DFT results

| Formula | Space group | Functional | Remark | Result |
|---|---|---|---|---|
| BaPdSn3 | I4mm | r2SCAN | - | ρ_calc 7.29 g/cm³; energy above the lowest-energy combination of other phases -55 meV atom⁻¹; cohesive energy per atom 3.86 eV per atom; N(E_F) 0.35 per eV per atom |
| La3MoO6 | R-3 | r²SCAN+U | the magnetic order is undecided | largest local moment 1.86 μB; magnetic polarization J 0.00 T; lowest energy among non-FM spin configurations, referenced to FM -1 meV per magnetic atom |